Calculated properties

ordered Cd<sub>0.5</sub>Zn<sub>0.5</sub>Te in Cm, (30-1) slab, top layer CdZnTe<sub>2</sub>, then CdZnTe<sub>2</sub>, from the bulk band edges
functional: HSE
surface ionization energy: 5.67 eV

Ti5Au2C3 in R-3m
functional: r²SCAN
colour CIELAB (L*): 75
colour CIELAB (a*): 0.00
colour CIELAB (b*): 1
colour CIELAB (C*): 1

ordered CuInSe<sub>1.5</sub>S<sub>0.5</sub> in C2
functional: r²SCAN
volume: 23.7 Å³/atom

C<sub>13</sub>H<sub>13</sub>ClN<sub>4</sub>O<sub>6</sub> in P-1
functional: HSE
calculated band gap: 3.39 eV

CuInI2Br2 in P1
functional: r²SCAN+rVV10
energy of formation: -0.61 eV/atom

P4S6 in P21/m
functional: r²SCAN+rVV10
elastic constant (C46): 3.3 GPa

cadmium thiogallate (CdGa<sub>2</sub>S<sub>4</sub>), electrons
functional: HSE06 + spin-orbit coupling
Seebeck coefficient at 600 K (doping 1e+18 per cm³): -400 μV/K
Seebeck coefficient at 600 K (doping 1e+19 per cm³): -210 μV/K
Seebeck coefficient at 600 K (doping 1e+20 per cm³): -70 μV/K

Ca2InVO6 in P21/c, holes
functional: r²SCAN + spin-orbit coupling
Seebeck coefficient at 600 K (doping 1e+18 per cm³): 851 μV/K
Seebeck coefficient at 600 K (doping 1e+19 per cm³): 652 μV/K
Seebeck coefficient at 600 K (doping 1e+20 per cm³): 454 μV/K
Seebeck coefficient at 600 K (doping 1e+21 per cm³): 257 μV/K

C1 Si1 Ti2 in P4/mmm, uniaxially strained by +1% along [100]
functional: HSE
remark: without LO-TO splitting
top optical phonon: 554 cm-1

Bi2 O6 Zn1 Zr1 in R3
functional: r²SCAN
calculated smallest direct gap: 3.690 eV

thallium indium sulfide-III
functional: r²SCAN + spin-orbit coupling
valence spin splitting: 0.00 meV
valence spin splitting coefficient α: 0.00 eV Å
conduction spin splitting: 0.00 meV
conduction spin splitting coefficient α: 0.00 eV Å

F6 Hf1 In2 in P-3m1
functional: HSE
calculated band gap: 1.62 eV

C16H8Cl2N6NiO4 in P-1
functional: r²SCAN+rVV10
elastic constant (C24): -1.7 GPa
elastic constant (C25): 0.0 GPa
elastic constant (C26): -9.5 GPa
elastic constant (C34): -0.4 GPa
elastic constant (C35): -26.0 GPa
elastic constant (C36): -7.1 GPa

Au3 O6 P1 in Cmmm
functional: r²SCAN
calculated band gap: 0.00 eV

4H-carborundum, lanthanum dopant on a silicon site (La<sub>Si</sub>), 2a (0, 0, 0)
functional: DD-RSH-CAM
zero phonon line (electron capture at charge 0): 2.07 eV
relaxation energy (electron capture at charge 0): 0.46 eV
mean phonon energy (electron capture at charge 0): 69 meV
lower bound on the Huang Rhys factor (electron capture at charge 0): 6.7
classical barrier to nonradiative capture (electron capture at charge 0): 1.42 eV
emission peak if radiative (electron capture at charge 0): 1.62 eV

C<sub>12</sub>H<sub>21</sub>ClN<sub>2</sub>O in P-1
functional: r²SCAN+rVV10
mean Bader basin volume (C): 9.4 Å³
mean Bader basin volume (H): 5.7 Å³
mean Bader basin volume (O): 19.7 Å³
mean Bader basin volume (N): 10.8 Å³
mean Bader basin volume (Cl): 34.5 Å³